Formula  Space group  Method  Result
HfPd4Zn2Sn  P4/mmm  r2SCAN  bare Drude plasma energy 5.46 eV; lowest bare plasma energy over all polarisations 4.67 eV; position of the lowest plasmon resonance 12.96 eV; −ε1/ε2 at 633 nm 0.01; αs (opaque sample) 42 %; T_vis of a 10 nm film 34 %
RuIrGaGe  F-43m  r2SCAN  bare Drude plasma energy 4.37 eV; position of the lowest plasmon resonance 20.94 eV; αs (opaque sample) 44 %; T_vis of a 10 nm film 27 %; ⟨ε2^inter⟩ (800–2500 nm) 33
Mg4NiSb  Immm  r2SCAN  bare Drude plasma energy 3.87 eV; lowest bare plasma energy over all polarisations 2.95 eV; position of the lowest plasmon resonance 12.72 eV; −ε1/ε2 at 633 nm 0.11; αs (opaque sample) 40 %; T_vis of a 10 nm film 18 %
LaPdAuSn  P6_3mc  r2SCAN  bare Drude plasma energy 4.43 eV; lowest bare plasma energy over all polarisations 3.22 eV; position of the lowest plasmon resonance 11.82 eV; αs (opaque sample) 44 %; T_vis of a 10 nm film 40 %; width of the hyperbolic frequency range 0.00 eV
Y2ZrRh3  P-3m1  r2SCAN  bare Drude plasma energy 4.67 eV; lowest bare plasma energy over all polarisations 4.52 eV; position of the lowest plasmon resonance 11.43 eV; −ε1/ε2 at 633 nm 0.13; αs (opaque sample) 44 %; T_vis of a 10 nm film 37 %
Mg2RhPd  Fm-3m  r2SCAN  bare Drude plasma energy 5.73 eV; position of the lowest plasmon resonance 6.80 eV; −ε1/ε2 at 633 nm 0.46; αs (opaque sample) 37 %; T_vis of a 10 nm film 29 %; ⟨ε2^inter⟩ (800–2500 nm) 23
Mg6InSn5  Immm  r2SCAN  bare Drude plasma energy 8.21 eV; lowest bare plasma energy over all polarisations 7.00 eV; position of the lowest plasmon resonance 12.60 eV; −ε1/ε2 at 633 nm 0.23; αs (opaque sample) 18 %; T_vis of a 10 nm film 16 %
Sc2CrRh5B2  P4/mbm  r2SCAN  bare Drude plasma energy 2.34 eV; lowest bare plasma energy over all polarisations 1.77 eV; position of the lowest plasmon resonance 13.54 eV; αs (opaque sample) 44 %; T_vis of a 10 nm film 23 %; width of the hyperbolic frequency range 0.00 eV
Sc2Pt5Al  Pbam  r2SCAN  bare Drude plasma energy 2.96 eV; lowest bare plasma energy over all polarisations 2.59 eV; position of the lowest plasmon resonance 12.58 eV; αs (opaque sample) 43 %; T_vis of a 10 nm film 14 %; width of the hyperbolic frequency range 0.00 eV
NiAuZn6  C2/m  r2SCAN  bare Drude plasma energy 6.80 eV; lowest bare plasma energy over all polarisations 5.95 eV; position of the lowest plasmon resonance 12.16 eV; −ε1/ε2 at 633 nm 0.37; αs (opaque sample) 31 %; T_vis of a 10 nm film 19 %
K4CePa3O12  Im-3m  r2SCAN  bare Drude plasma energy 2.04 eV; position of the lowest plasmon resonance 0.98 eV; photon-energy span of the clear window above the plasmon 2.05 eV; αs (opaque sample) 83 %; T_vis of a 10 nm film 96 %; ⟨ε2^inter⟩ (800–2500 nm) 0.15
Rh2Ti4S9  P-3c1  r2SCAN  bare Drude plasma energy 1.27 eV; lowest bare plasma energy over all polarisations 0.84 eV; position of the lowest plasmon resonance 21.41 eV; αs (opaque sample) 54 %; T_vis of a 10 nm film 42 %; width of the hyperbolic frequency range 0.00 eV
Ca2MgIn  Cmcm  r2SCAN  bare Drude plasma energy 3.17 eV; lowest bare plasma energy over all polarisations 2.75 eV; position of the lowest plasmon resonance 10.54 eV; −ε1/ε2 at 633 nm 0.87; αs (opaque sample) 34 %; T_vis of a 10 nm film 39 %
Ti2Pd9Ag  P4/mmm  r2SCAN  bare Drude plasma energy 3.89 eV; lowest bare plasma energy over all polarisations 2.49 eV; position of the lowest plasmon resonance 8.41 eV; −ε1/ε2 at 633 nm 0.19; αs (opaque sample) 37 %; T_vis of a 10 nm film 13 %
SrCuZn2Ga  Imm2  r2SCAN  bare Drude plasma energy 5.80 eV; lowest bare plasma energy over all polarisations 4.99 eV; position of the lowest plasmon resonance 11.99 eV; −ε1/ε2 at 633 nm 0.76; αs (opaque sample) 27 %; T_vis of a 10 nm film 26 %
YbGa4  I4/mmm  r2SCAN  bare Drude plasma energy 4.42 eV; lowest bare plasma energy over all polarisations 2.64 eV; position of the lowest plasmon resonance 13.65 eV; αs (opaque sample) 36 %; T_vis of a 10 nm film 15 %; width of the hyperbolic frequency range 0.00 eV
CrFeB3  Cmcm  r2SCAN  bare Drude plasma energy 2.85 eV; lowest bare plasma energy over all polarisations 2.25 eV; αs (opaque sample) 45 %; T_vis of a 10 nm film 20 %; width of the hyperbolic frequency range 0.00 eV; ⟨ε2^inter⟩ (800–2500 nm) 36
MgPd6Au8  R-3  r2SCAN  bare Drude plasma energy 4.37 eV; lowest bare plasma energy over all polarisations 4.08 eV; −ε1/ε2 at 633 nm 0.20; αs (opaque sample) 38 %; T_vis of a 10 nm film 24 %; width of the hyperbolic frequency range 0.00 eV
Co2NiRh  Pmma  r2SCAN  bare Drude plasma energy 6.00 eV; lowest bare plasma energy over all polarisations 5.77 eV; −ε1/ε2 at 633 nm 0.47; αs (opaque sample) 28 %; T_vis of a 10 nm film 16 %; width of the hyperbolic frequency range 0.00 eV
La5Mg  P4/mmm  r2SCAN  bare Drude plasma energy 2.97 eV; lowest bare plasma energy over all polarisations 2.25 eV; position of the lowest plasmon resonance 9.76 eV; −ε1/ε2 at 633 nm 0.40; αs (opaque sample) 35 %; T_vis of a 10 nm film 22 %
SrLa2Ag2  P4/mbm  r2SCAN  bare Drude plasma energy 2.63 eV; lowest bare plasma energy over all polarisations 2.57 eV; position of the lowest plasmon resonance 10.47 eV; −ε1/ε2 at 633 nm 0.70; αs (opaque sample) 38 %; T_vis of a 10 nm film 43 %
Sr2NiZn  R3m  r2SCAN+rVV10  bare Drude plasma energy 3.82 eV; lowest bare plasma energy over all polarisations 3.74 eV; position of the lowest plasmon resonance 4.98 eV; photon-energy span of the clear window above the plasmon 0.00 eV; −ε1/ε2 at 633 nm 0.68; αs (opaque sample) 37 %
YRuRhSi2  I-4m2  r2SCAN  bare Drude plasma energy 4.95 eV; lowest bare plasma energy over all polarisations 4.29 eV; position of the lowest plasmon resonance 17.33 eV; αs (opaque sample) 46 %; T_vis of a 10 nm film 28 %; width of the hyperbolic frequency range 0.00 eV
ScNb2Al4  I4/mmm  r2SCAN  bare Drude plasma energy 3.66 eV; lowest bare plasma energy over all polarisations 3.59 eV; position of the lowest plasmon resonance 16.59 eV; αs (opaque sample) 46 %; T_vis of a 10 nm film 24 %; width of the hyperbolic frequency range 0.00 eV
Au3Zn2Al  Cmmm  r2SCAN  bare Drude plasma energy 8.53 eV; lowest bare plasma energy over all polarisations 8.38 eV; position of the lowest plasmon resonance 15.31 eV; −ε1/ε2 at 633 nm 0.75; αs (opaque sample) 22 %; T_vis of a 10 nm film 17 %
Zr5Ru4Au  P4/mmm  r2SCAN  bare Drude plasma energy 4.05 eV; lowest bare plasma energy over all polarisations 2.61 eV; position of the lowest plasmon resonance 12.37 eV; αs (opaque sample) 43 %; T_vis of a 10 nm film 24 %; width of the hyperbolic frequency range 0.00 eV
Fe5ZnAl2  I4/mmm  r2SCAN  bare Drude plasma energy 4.82 eV; position of the lowest plasmon resonance 17.34 eV; −ε1/ε2 at 633 nm 0.30; αs (opaque sample) 38 %; T_vis of a 10 nm film 30 %; width of the hyperbolic frequency range 0.00 eV
Zr8Pd3Ag  P4/mmm  r2SCAN  bare Drude plasma energy 3.92 eV; lowest bare plasma energy over all polarisations 3.18 eV; position of the lowest plasmon resonance 12.71 eV; −ε1/ε2 at 633 nm 0.20; αs (opaque sample) 38 %; T_vis of a 10 nm film 18 %
Lu2CH2  P-3m1  r2SCAN  bare Drude plasma energy 1.91 eV; lowest bare plasma energy over all polarisations 1.78 eV; position of the lowest plasmon resonance 0.59 eV; onset of interband transitions 0.96 eV; photon-energy span of the clear window above the plasmon 0.36 eV; αs (opaque sample) 69 %
Zr4AuGaN2  P-6m2  r2SCAN  bare Drude plasma energy 3.55 eV; lowest bare plasma energy over all polarisations 2.13 eV; position of the lowest plasmon resonance 15.11 eV; −ε1/ε2 at 633 nm 0.11; αs (opaque sample) 43 %; T_vis of a 10 nm film 26 %
Ba2CaBiO6  Fm-3m  r2SCAN  bare Drude plasma energy 1.50 eV; position of the lowest plasmon resonance 1.11 eV; photon-energy span of the clear window above the plasmon 2.85 eV; αs (opaque sample) 83 %; T_vis of a 10 nm film 98 %; ⟨ε2^inter⟩ (800–2500 nm) 1.2
VWRh6  P-6m2  r2SCAN  bare Drude plasma energy 4.77 eV; lowest bare plasma energy over all polarisations 4.64 eV; position of the lowest plasmon resonance 9.99 eV; αs (opaque sample) 33 %; T_vis of a 10 nm film 6 %; width of the hyperbolic frequency range 0.00 eV